Simulation summary

Within r²SCAN+U+rVV10, hexagonal Cs3Cr2I9 [No. 194] is found to have an average Bader volume of Cs of 39.3 Å3, an average Bader volume of Cr of 11.7 Å3 and an average Bader volume of I of 46.7 Å3.